Computed values

| compound | symmetry | theory | result |
|---|---|---|---|
| Al₂CuNi | P4mm, #99 | MACE-MPA-0 (machine-learned potential) | unit-cell volume 51.86 Å³; number of atoms in the cell 4 |
| GeSn₃O₈ | P3, #143 | DFT-PBEsol | unit cell volume 264.7 Å³; number of formula units Z 1 |
| V₂PdNiO₈ | P3̄m1, #164 | r²SCAN+U | cell volume 148.4 Å³; number of formula units Z 1 |
| tetradymite-type Bi₂Te₂Se | - | r²SCAN+D3(BJ) | unit-cell volume (hexagonal axes, Z = 3) 494.1 Å³; volume per atom 32.94 Å³ |
| cubic GeTiO₃ | - | TM | unit-cell volume (Z = 1) 57.81 Å³ |
| ordered LiVSe₀.₅S₂.₅ | P1, #1 | DFT-r2SCAN | unit cell volume 229.7 Å³; number of atoms in the cell 10; volume per atom 22.97 Å³ |
| Zn3CdSSe2Te | Pm | DFT-PBEsol | unit-cell volume 194.2 Å³; number of atoms in the cell 8 |
| Pb₂OI₂ | C2/m, #12 | r²SCAN+rVV10 | volume of the unit cell (20 atoms) 674.4 Å³; volume per atom 33.72 Å³ |